First-principles data

| Compound | Symmetry | Theory | Longest distance from Se to its first shell of neighbours [Å] |
|---|---|---|---|
| AuRbSe | Cmcm, #63 | GGA-PBEsol | 2.423 |